Q: What does r2SCAN+rVV10 with HSE06 band edges give for Fe on the Si site (Fe_Si) in ordered SiSe₁.₅S₀.₅ [Cm] (remark: further charges may be stable)?
A: The charge-state transition level (1+/0) referenced to the VBM is 0.13 eV, the charge-state transition level (1+/0) under the CBM is 2.76 eV, the charge-state transition level (0/1−) referenced to the VBM is 1.07 eV and the charge-state transition level (0/1−) under the CBM is 1.82 eV.

Task: estimate the r2SCAN+rVV10 with HSE06 band edges result for O on the Sb site (O_Sb) in ordered Ga₀.₅Al₀.₅Sb [R3m] (site 3a at 0 0 0.12) (remark: further charges may be stable).
Answer: charge-state transition level (1+/1−) referenced to the VBM 0.49 eV and charge-state transition level (1+/1−) under the CBM 0.56 eV

Q: What does r2SCAN with HSE06 band edges give for a native vanadium interstitial in tetragonal scheelite bismuth vanadate?
A: The charge-state transition level (2+/1+) referenced to the VBM is 2.45 eV, the charge-state transition level (2+/1+) under the CBM is 0.83 eV and the charge-state transition level (1+/0) referenced to the VBM is 2.62 eV.

Q: What does DFT (r2SCAN) give for the F-Ca pair (F_O–Ca_Al) in α-alumina?
A: The charge-state transition level (2+/1+) referenced to the VBM is -0.27 eV, the charge-state transition level (1+/0) referenced to the VBM is 0.10 eV and the charge-state transition level (0/2−) referenced to the VBM is 6.89 eV.

Q: What does r2SCAN with HSE06 band edges give for a native H interstitial (Hᵢ) in LiMg₄Os₂H₁₃ [P6₃/mmc]?
A: The charge-state transition level (1+/1−) referenced to the VBM is 2.89 eV and the charge-state transition level (1+/1−) under the CBM is 1.70 eV.

Task: estimate the PBE0 result for Ti on Hf's site next to a vacancy of Hf in HfSiO4 [I41/amd] (remark: Ti_Hf–v_Hf(-4) may not be converged).
Answer: charge-state transition level (2−/4−) referenced to the VBM 2.56 eV

Q: What does r2SCAN with HSE06 band edges give for a native Cd interstitial (Cdᵢ) in ordered Hg₀.₅Cd₀.₅O [R3̄m] (remark: further charges may be stable)?
A: The charge-state transition level (2+/1+) referenced to the VBM is 1.64 eV.

Task: estimate the r2SCAN with HSE06 band edges result for Li on Hg's site in wurtzite-stannite Cu2HgGeS4 [Pmn21].
Answer: charge-state transition level (0/1−) referenced to the VBM 0.05 eV and charge-state transition level (0/1−) under the CBM 1.13 eV

Q: What does hybrid DFT (HSE06) give for Cr on the Si site (Cr_Si) in melt-quenched amorphous Si–N (42.9 at.% Si and 57.1 at.% N) (mean over sites) (remark: this method failed its lab check in oxides; a learned potential made the glass)?
A: The charge-state transition level (0/1−) referenced to the VBM is 1.76 eV, the charge-state transition level (0/1−) under the CBM is 2.45 eV, the charge-state transition level (1−/2−) referenced to the VBM is 3.29 eV and the charge-state transition level (1−/2−) under the CBM is 0.92 eV.

Task: estimate the r2SCAN with HSE06 band edges result for Al on the Ge site (Al_Ge) in Sr₃GeO₅ [P4/ncc] (remark: further charges may be stable).
Answer: charge-state transition level (0/1−) referenced to the VBM 1.07 eV and charge-state transition level (0/1−) under the CBM 3.55 eV

Task: estimate the DD-RSH-CAM result for a missing Se atom (V_Se) in MgHg₂Cd₂Se₅ [I4̄m2] (site 2c at 0 0.5 0.25).
Answer: charge-state transition level (2+/0) referenced to the VBM 1.14 eV and charge-state transition level (2+/0) under the CBM 0.22 eV

Task: estimate the r2SCAN with HSE06 band edges result for an interstitial Ti atom (Tiᵢ) in magnesium oxide [Fm3̄m] (remark: further charges may be stable).
Answer: charge-state transition level (1+/0) referenced to the VBM 6.11 eV and charge-state transition level (1+/0) under the CBM 0.44 eV

Task: estimate the hybrid DFT (HSE06) result for interstitial Cu in Au2O(SeO3)2 [Pba2] (remark: further charges may be stable).
Answer: charge-state transition level (2+/1+) referenced to the VBM 0.84 eV, charge-state transition level (2+/1+) under the CBM 2.16 eV, charge-state transition level (1+/0) referenced to the VBM 2.33 eV, charge-state transition level (1+/0) under the CBM 0.67 eV, charge-state transition level (0/1−) referenced to the VBM 2.94 eV and charge-state transition level (0/1−) under the CBM 0.06 eV

Q: What does hybrid DFT (HSE06) give for the N-F pair (N_O–F_O) in monoclinic gallium oxide (remark: F_O–N_O(+4) may not be converged)?
A: The charge-state transition level (4+/2+) referenced to the VBM is 0.65 eV and the charge-state transition level (4+/2+) under the CBM is 3.53 eV.

Task: estimate the r2SCAN+rVV10 with HSE06 band edges result for Li on Cd's site in CdZnSe2 [P-4m2].
Answer: charge-state transition level (0/1−) referenced to the VBM 0.08 eV and charge-state transition level (0/1−) under the CBM 1.76 eV

Task: estimate the r2SCAN+rVV10 with HSE06 band edges result for Nb on the Th site (Nb_Th) in beta-thorium tetrachloride (remark: further charges may be stable).
Answer: charge-state transition level (1+/0) referenced to the VBM 2.10 eV, charge-state transition level (1+/0) under the CBM 3.22 eV, charge-state transition level (0/1−) referenced to the VBM 2.91 eV, charge-state transition level (0/1−) under the CBM 2.40 eV, charge-state transition level (1−/2−) referenced to the VBM 4.11 eV and charge-state transition level (1−/2−) under the CBM 1.21 eV